Calculated properties

With PBEsol+DMFT, we obtain for In4Ni4Co4Zr3Hf (P-43m) an electronic specific heat coefficient of 77.31 mJ/(mol K²).
Calculations on ZrTi2CuN (P4/mmm) with PBEsol+DMFT yield an electronic specific heat coefficient of 12.120 mJ/(mol K²).